First-principles data

1. CsN3 (P4/mmm): r²SCAN+rVV10 formation energy from the elements -0.23 eV atom⁻¹; vs experiment: CsN3 (tetragonal, I4/mcm): formation enthalpy = -20 kJ/mol
2. Bi$_{4}$SnTe$_{4}$ (P-3m1, #164): optB86b-vdW formation energy from the elements -0.19 eV atom⁻¹
3. Mn$_{4}$Se$_{3}$S (Pmm2, #25): r²SCAN+rVV10 formation energy from the elements -0.96 eV atom⁻¹
4. WMoSi$_{4}$ (Cmmm, #65): LDA formation energy from the elements -0.51 eV atom⁻¹
5. LiRhAl$_{2}$ (Fm-3m, #225): PBE formation energy from the elements -0.70 eV atom⁻¹
6. LuPt$_{2}$Si$_{2}$ (P4/nmm, #129): r²SCAN formation energy from the elements -1.08 eV atom⁻¹
7. YVAl$_{6}$ (Cmmm, #65), Amm2 order with 80% unlike pairs: PET-OMAD-S (machine-learned potential) formation energy from the elements -0.24 eV atom⁻¹
8. NOClF$_{2}$ (Pm, #6): r²SCAN formation energy from the elements -0.48 eV atom⁻¹
9. NaBiF4 (P3): rev-vdW-DF2 formation energy from the elements -2.67 eV atom⁻¹
10. Li$_{4}$CuFe$_{3}$O$_{8}$ (R-3m, #166): r²SCAN+U formation energy from the elements -1.77 eV atom⁻¹
11. LuBi (Pm-3m, #221): r²SCAN formation energy from the elements -0.51 eV atom⁻¹
12. (PHClF)(PClF$_{2}$) (P1, #1): r²SCAN+D4 formation energy from the elements -1.48 eV atom⁻¹
13. LiNdO2 (Pnma): r²SCAN formation energy from the elements -3.00 eV atom⁻¹
14. BaHg$_{2}$BeS$_{4}$ (I222, #23): r²SCAN+rVV10 formation energy from the elements -1.03 eV atom⁻¹
15. Rb$_{2}$Na$_{2}$BaP$_{2}$ (R-3m, #166): r²SCAN+rVV10 formation energy from the elements -0.58 eV atom⁻¹
16. Bi$_{3}$IBr (C2/m, #12): r²SCAN+rVV10 formation energy from the elements -0.33 eV atom⁻¹